First-principles data

CdZr(AsO$_4$)$_2$ (space group C2/m), (10$\bar{1}$) surface plane, against: Si by band alignment (HSE06, as a correction to r2SCAN+rVV10) (remark: about 1.0 eV more on a face of like energy) => limiting barrier from silicon by HSE06 0.60 eV